Within r2SCAN, Fe2IrAl3 (P4/mmm) is found to have a magnetic moment per formula unit of 0.00 μB.

Within r2SCAN+U, Ni2WO6 (P-1) is found to have a magnetic moment per formula unit of 0.00 μB.

Fe2TiO4 (C2/c) was studied in r2SCAN+U, where its magnetic moment per formula unit equals 0.00 μB.

La4Sc4AsSe10Br (P1) was studied in r2SCAN, where its magnetic moment per formula unit equals 0.00 μB.